First-principles data

crystal  symmetry  functional  result
Sn3Si  P3m1  GGA-PBE  cell volume V 127.9 Å³; number of atoms in the cell 4; volume per atom 31.97 Å³
Li4IrCu  I422  rev-vdW-DF2  cell volume V (Z = 2) 186.0 Å³
La2TiScO6  P4/mmm  PET-OMat-S (machine-learned potential)  conventional cell volume 129.7 Å³; number of atoms in the cell 10
BaSrZrPbO6  Pmm2  SevenNet-0 (machine-learned potential)  volume of the unit cell 156.6 Å³; number of formula units Z 1; volume per atom 15.66 Å³
Ru2Co3Rh  P3m1  PET-OMat-S (machine-learned potential)  volume of the unit cell 75.37 Å³; number of atoms in the cell 6
GaAlO3  R-3  PET-OMat-S (machine-learned potential)  volume of the unit cell (hexagonal axes) 282.3 Å³; number of atoms in the cell 30
Hf2Co2Pt  P4/mbm  HSE  volume of the conventional unit cell (Z = 2) 158.3 Å³
hexagonal HgO  -  PET-OMat-S+D3(BJ) (machine-learned potential)  unit cell volume (Z = 3) 101.1 Å³; volume per atom 16.85 Å³